Calculated properties

| Compound | Symmetry | Functional | Remark | Result |
|---|---|---|---|---|
| intermetallic Ca2AgAu4Sn3 | P-4m2, #115 | r2SCAN | - | L* value 82; a* coordinate in CIELAB color space -6; b* 8; C* value in CIELAB color space 10 |
| TiVW2 | Immm | r2SCAN | - | size of the spin moment per vanadium atom with spin-orbit interaction included 0.72 μB |
| CsB2NbO6 | R-3m | PBEsol | - | frequency of the lowest Γ-point optical mode (negative values denote imaginary frequencies) 64.17 cm^-1; mean electronic dielectric constant ε∞ 3.703; directionally averaged long-wavelength refractive index 1.924; optical birefringence (extraordinary minus ordinary) -0.323 |
| La2Co3NiAs4 (lanthanum cobalt nickel arsenide) | P-4m2, #115 | r2SCAN | - | elastic tensor component C11 217 GPa; elastic tensor component C12 70.3 GPa; elastic tensor component C13 87.8 GPa; elastic tensor component C33 213 GPa; elastic tensor component C44 85.4 GPa; elastic tensor component C66 54.5 GPa |
| AcNi3Cu2 | P6/mmm | r2SCAN | - | volume-specific absorption cross-section σ_abs/V of a small sphere in H₂O (400–700 nm) 15 μm²/μm³; volume-specific absorption cross-section σ_abs/V of a small sphere in H₂O (700–1350 nm) 4.1 μm²/μm³ |
| intermetallic Sr5Al2Sn5 | C2/m, #12 | r2SCAN | - | optical dielectric constant (real part, 633 nm) 0.64; imaginary part of the dielectric constant at a wavelength of 633 nm 19 |
| CsH3P2O7·H2O | P-1, #2 | HSE06 | - | computed minimum direct band gap 7.66 eV; computed band gap with SOC 7.63 eV |
| BaPtPuO6 (barium platinum plutonium oxide) | P-31c, #163 | r2SCAN | - | effective mass of electrons in the (001) plane 20 m₀ |
| Cu2FeTi3S8 | R-3m | r2SCAN | - | density of states at the Fermi energy 0.41 per eV per atom |
| Sn6Se2Te3S | C2, #5 | r2SCAN | doubtful: the cell and its end members may not have kept one structure | mixing energy relative to Sn3SeTe2 and Sn3SeS2 in the Immm structure 4.243 meV atom⁻¹ |
| cubic spinel Zn2SiO4 (1 0 0) | - | r2SCAN | - | surface energy σ 1.0 J m-2 |
| Pt5Ge (platinum germanide) | C2/m, #12 | r2SCAN | - | resistivity × MFP, worst axis 14.0 ×10⁻¹⁶ Ω m² |